Fr3CsH4O4 (P1) was studied in PET-MAD-S 1.6 (machine-learned potential), where its unit-cell volume equals 233.2 Å³, its number of atoms in the cell equals 12 and its volume per atom equals 19.43 Å³.